Computed values

Calculations on Te3SeO8 (P-1, #2) with Meep, on r2SCAN+rVV10 with the gap of HSE06 yield a flat-lens zone efficiency at λ = 532 nm of 42.8 %.